DFT results

With DFT (r2SCAN), we obtain for NaICl₄ (sodium tetrachloroiodate) [P4/mbm, no. 127] a total magnetic moment of 0.00 μB/formula unit.

Calculations on Cu₃RhF₉ [Cc, no. 9] with r2SCAN+U yield a total magnetic moment of 1.00 μB/formula unit.

With DFT (r2SCAN), we obtain for Ge₃Te₂Se [P3̄m1, no. 164] a total magnetic moment of 0.00 μB/formula unit.

Calculations on NaHgF₃ [R3c, no. 161] with DFT (r2SCAN) yield a total magnetic moment of 0.00 μB/formula unit.

With r2SCAN+rVV10, we obtain for RaCuSF [P4/nmm] a total magnetic moment of 0.00 μB/formula unit.

With DFT-PBE, we obtain for Mg5HgIn3Al [R3m] a total magnetic moment of 0.00 μB/formula unit.

Calculations on Fe5Ni6Ge [Immm] with DFT (r2SCAN) yield a total magnetic moment of 17.95 μB/formula unit.

Calculations on Sn(OH)Cl (tin(II) hydroxychloride) [P1̄, no. 2] with r2SCAN+rVV10 yield a total magnetic moment of 0.00 μB/formula unit.